First-principles data

formula  symmetry  method  result  experiment
Sr2Mn2OSe2F2  I4/mmm, tetragonal  r2SCAN and HSE06  electronic permittivity 4.60; ionic permittivity 14.4; refractive index 2.14; birefringence 0.222; reflectance below the gap 0.132; electronic polarisability 21.0 Å³ per formula unit  -
TaVO4  Cmmm, orthorhombic  hybrid DFT (HSE06)  electronic permittivity 5.09; refractive index 2.26; birefringence 0.303; reflectance below the gap 0.149; electronic polarisability 9.19 Å³ per formula unit  -
barite-type strontium sulphate  -  revPBE+D3  electronic permittivity 2.78  -
BaSrSiS4  P21/m  r2SCAN and r2SCAN+rVV10  electronic permittivity 4.46; refractive index 2.11; birefringence 0.035; reflectance below the gap 0.128; electronic polarisability 22.8 Å³ per formula unit; highest polar longitudinal frequency 575 cm-1  -
K2ReF6  P-3m1  hybrid DFT (HSE06)  electronic permittivity 2.18; refractive index 1.48; birefringence 0.022; reflectance below the gap 0.037; electronic polarisability 9.04 Å³ per formula unit  -
BaSrAuAs  F-43m, cubic  hybrid DFT (HSE06)  electronic permittivity 16.2; refractive index 4.02; birefringence 0.000; reflectance below the gap 0.362; electronic polarisability 23.2 Å³ per formula unit  -
LaCrO3  R-3c  hybrid DFT (HSE06)  electronic permittivity 4.95; refractive index 2.23; birefringence 0.043; reflectance below the gap 0.144; electronic polarisability 7.98 Å³ per formula unit  -
caustic potash  P21/c, monoclinic  hybrid DFT (HSE06)  electronic permittivity 2.30; refractive index 1.52; birefringence 0.015; reflectance below the gap 0.042; electronic polarisability 2.93 Å³ per formula unit  KOH (P21/m): refractive index = 1.486 (at 589 nm, least principal value)
GaAlO3  Pna21, orthorhombic  DFT (r2SCAN)  electronic permittivity 3.43; ionic permittivity 11.1; refractive index 1.85; birefringence 0.030; reflectance below the gap 0.089; electronic polarisability 5.09 Å³ per formula unit  -
BaAg2SiSe2S2  C2  r2SCAN and r2SCAN+rVV10  electronic permittivity 6.17; ionic permittivity 5.10; refractive index 2.48; birefringence 0.192; reflectance below the gap 0.181; electronic polarisability 29.3 Å³ per formula unit  -
BiN2F3  P21/m  hybrid DFT (HSE06)  electronic permittivity 2.32; refractive index 1.52; birefringence 0.157; reflectance below the gap 0.043; electronic polarisability 7.67 Å³ per formula unit  -
SrMg2CrN4  Pmn21, orthorhombic  DFT (r2SCAN)  electronic permittivity 5.53; ionic permittivity 6.45; refractive index 2.35; birefringence 0.045; reflectance below the gap 0.162; electronic polarisability 15.7 Å³ per formula unit  -
ZrWO4  I41/amd, tetragonal  r2SCAN+U and HSE06  electronic permittivity 5.42; ionic permittivity 17.4; refractive index 2.33; birefringence 0.017; reflectance below the gap 0.159; electronic polarisability 9.03 Å³ per formula unit  -
FeVMoO7  P-1, triclinic  r2SCAN+U and HSE06  electronic permittivity 4.00; ionic permittivity 7.42; refractive index 2.00; birefringence 0.141; reflectance below the gap 0.111; electronic polarisability 17.2 Å³ per formula unit  -
K4LaNp3S8  R-3m, rhombohedral  r2SCAN+rVV10 shifted to the HSE06 gap  electronic permittivity 5.53  -
Sr2AlVO6  Fm-3m, cubic  DFT (r2SCAN)  electronic permittivity 5.55; ionic permittivity 35.0; refractive index 2.36; birefringence 0.000; reflectance below the gap 0.163; electronic polarisability 15.7 Å³ per formula unit  -